First-principles data

crystal, space group, functional, work function [eV]
monoclinic Zn2Pt2Ba3As4(11-2) surface, "C2/m, no. 12", r2SCAN, 3.21